{"compound": "B4As3N", "space_group": "P-43m", "method": "DFT (PBEsol)", "mass density [g/cm³]": 5.127, "⟨d_NN⟩ [Å]": 1.834, "lattice parameter along the a axis [Å]": 4.504, "mean interatomic distance between nitrogen and its 4 nearest neighbouring atoms [Å]": 1.709, "mean interatomic distance between arsenic and its 4 nearest neighbouring atoms [Å]": 2.043}
{"compound": "CaBr2", "space_group": "P-3m1", "method": "r2SCAN+rVV10", "mass density [g/cm³]": 3.44, "cohesive energy of the solid [eV atom⁻¹]": 4.02, "observed": "CaBr2 (C35, Pnnm): density 3.354 g/cm³; CaBr2 (Pnnm): cohesive energy 3.76 eV per atom (heats of formation)"}
{"compound": "Ba2RuCl6", "space_group": "Fm-3m, no. 225", "method": "DFT (PBE)", "mass density [g/cm³]": 4.30, "E_hull (compound itself excluded from the hull) [meV per atom]": 127, "cohesive energy of the solid [eV atom⁻¹]": 3.93}
{"compound": "Hf9Os3PtSi", "space_group": "P6_3/mmc, no. 194", "method": "r2SCAN meta-GGA", "mass density [g/cm³]": 14.89, "cohesive energy of the solid [eV atom⁻¹]": 7.18, "density of states at the Fermi level [per eV per atom]": 0.554}
{"compound": "CoRuAl2", "space_group": "P4/mmm, no. 123", "system": "(2,2) superlattice", "method": "DFT (PBEsol)", "mass density [g/cm³]": 7.228, "⟨d_NN⟩ [Å]": 2.507, "lattice parameter along the a axis [Å]": 2.908, "unit cell dimension c [Å]": 11.62, "mean interatomic distance between ruthenium and its 8 nearest neighbouring atoms [Å]": 2.550, "mean interatomic distance between cobalt and its 8 nearest neighbouring atoms [Å]": 2.487}
{"compound": "CuBr2Cl5", "space_group": "P2/c", "method": "r2SCAN+rVV10", "mass density [g/cm³]": 3.24, "E_hull (compound itself excluded from the hull) [meV per atom]": 78, "cohesive energy of the solid [eV atom⁻¹]": 2.02}
{"compound": "Ba2V3HP6O22", "space_group": "P-1, no. 2", "method": "r2SCAN+U", "mass density [g/cm³]": 3.68, "E_hull (compound itself excluded from the hull) [meV per atom]": -11}
{"compound": "LuPaO4", "space_group": "I4_1/amd, no. 141", "method": "r2SCAN meta-GGA", "mass density [g/cm³]": 10.37, "E_hull (compound itself excluded from the hull) [meV per atom]": -126, "cohesive energy of the solid [eV atom⁻¹]": 7.66}